{"formula": "orthorhombic SiTe", "sg": "Pnma, no. 62", "xc": "r2SCAN+D4", "cell volume V [Å³]": 215.0, "number of formula units Z": 4}
{"formula": "Sn2SbTe4", "sg": "Fdd2", "xc": "GGA-PBEsol", "cell volume V [Å³]": 1865, "number of atoms in the cell": 56}
{"formula": "rhombohedral IrNiSn4", "sg": "R-3m, no. 166", "xc": "HSE", "cell volume V (hexagonal axes, Z = 3) [Å³]": 371.3, "volume per atom [Å³]": 20.63}
{"formula": "monoclinic Cd3S2Se", "sg": "C2, no. 5", "xc": "MACE-MPA-0+D3(BJ) (machine-learned potential)", "remark": "doubtful", "cell volume V (Z = 2) [Å³]": 250.8, "volume per atom [Å³]": 20.90}
{"formula": "rhombohedral Rb3YI6", "sg": "R-3, no. 148", "xc": "r²SCAN", "cell volume V (hexagonal axes) [Å³]": 1543, "number of formula units Z": 3}
{"formula": "triclinic SnGe2C3Si2", "sg": "P1, no. 1", "xc": "r²SCAN", "cell volume V [Å³]": 114.5, "number of formula units Z": 1, "volume per atom [Å³]": 14.32}
{"formula": "Mg5CrAs4", "sg": "P21/m", "xc": "r2SCAN+rVV10", "cell volume V (Z = 6) [Å³]": 1331}
{"formula": "tetragonal W4CoP", "sg": "P4/mcc, no. 124", "xc": "r²SCAN", "cell volume V [Å³]": 167.1, "number of formula units Z": 2}
{"formula": "monoclinic SrCaPb2TeS3", "sg": "Pm, no. 6", "xc": "r²SCAN", "cell volume V [Å³]": 229.6, "number of formula units Z": 1, "volume per atom [Å³]": 28.70}
{"formula": "Pb", "sg": "Fm-3m", "xc": "PET-MAD-S 1.6 (machine-learned potential)", "cell volume V (4 atoms) [Å³]": 125.1}
{"formula": "trigonal RbNaCdF6", "sg": "P312, no. 149", "xc": "r²SCAN", "cell volume V [Å³]": 171.0, "number of formula units Z": 1}
{"formula": "tetragonal PtPd2NiGe2", "sg": "P-4m2, no. 115", "xc": "MACE-MPA-0 (machine-learned potential)", "cell volume V (6 atoms) [Å³]": 90.19, "volume per atom [Å³]": 15.03}
{"formula": "triclinic Na2PdPtCuAg", "sg": "P-1, no. 2", "xc": "r²SCAN", "cell volume V (6 atoms) [Å³]": 105.7}
{"formula": "cubic Mg3AuN", "sg": "Pm-3m, no. 221", "xc": "r²SCAN", "cell volume V (Z = 1) [Å³]": 75.62}
{"formula": "trigonal ZrMo3N4", "sg": "P-3m1, no. 164", "xc": "GGA-PBEsol", "cell volume V [Å³]": 82.22, "number of formula units Z": 1}
{"formula": "trigonal In5SbTe9", "sg": "P31m, no. 157", "xc": "rev-vdW-DF2", "cell volume V (Z = 1) [Å³]": 477.1, "volume per atom [Å³]": 31.81}